Within r²SCAN, cubic GaMgLi2 in F-43m, No. 216 is found to have a work of adhesion to Mg(0001) by r2SCAN of 1.05 J/m².